DFT results

compound	space group	functional	result
monoclinic NbTe2	C2/m	rev-vdW-DF2	unit cell volume (18 atoms) 492.9 Å³
MoIr3	Pm-3m	PBEsol	unit cell volume 56.95 Å³; number of formula units Z 1; volume per atom 14.24 Å³
calcium telluride	Pmmn	PET-OMat-S (machine-learned potential)	unit cell volume (12 atoms) 580.5 Å³
Cs2NaLaP2	P2_1/m	r2SCAN	unit cell volume 430.2 Å³; number of atoms in the cell 12; volume per atom 35.85 Å³
BeCu2GeS4	Ama2	HSE06	unit cell volume (Z = 4) 557.9 Å³
yuanjiangite (AuSn)	-	optB88-vdW	unit cell volume 95.68 Å³; number of formula units Z 2
TiIrCoRu	F-43m	r2SCAN	unit cell volume 226.8 Å³; number of atoms in the cell 16; volume per atom 14.18 Å³
ThGa2	P6/mmm	r2SCAN	unit cell volume (Z = 1) 66.57 Å³
CsCd4Bi3	P4/mmm	PBEsol	unit cell volume 259.6 Å³; number of formula units Z 1
Cs3NaIrO4	C2/c	r2SCAN	unit cell volume (36 atoms) 818.6 Å³
Pb3GeO	Pm-3m	r2SCAN	unit cell volume (Z = 1) 123.5 Å³
KNiGeO4	Cc	PBE+U	unit cell volume 459.2 Å³; number of formula units Z 4
LaNiCu2	P-1	PBEsol	unit cell volume 132.3 Å³; number of atoms in the cell 8
SrCuFeF6	P-31c	PBE+U	unit cell volume (Z = 2) 269.8 Å³
WRu2VC4	Pmm2	SevenNet-l3i5 (machine-learned potential)	unit cell volume (Z = 1) 79.32 Å³
CaZnAl2	R-3m	r2SCAN+D3(BJ)+SOC	unit cell volume (hexagonal axes, Z = 3) 258.3 Å³; volume per atom 21.53 Å³
TlCu4S3	P4/mmm	r2SCAN	unit cell volume (Z = 1) 140.0 Å³
Co3AgPd2Sb6	R-3	GAM	unit cell volume (hexagonal axes, 36 atoms) 708.8 Å³; volume per atom 19.69 Å³
La12In3Al	P4/mmm	r2SCAN	unit cell volume 517.1 Å³; number of formula units Z 1
NaCeNiS3	Cmcm	r2SCAN	unit cell volume 524.9 Å³; number of atoms in the cell 24; volume per atom 21.87 Å³
Na2O8IBr	I-4m2	LDA	unit cell volume 346.1 Å³; number of formula units Z 2
HfGe	Fm-3m	AM05	unit cell volume 154.6 Å³; number of formula units Z 4
MgCdHg2Se4	Fmm2	HSE06	unit cell volume 913.9 Å³; number of formula units Z 4; volume per atom 28.56 Å³
Ga2S2Te	I41md	r2SCAN+rVV10	unit cell volume (20 atoms) 507.0 Å³; volume per atom 25.35 Å³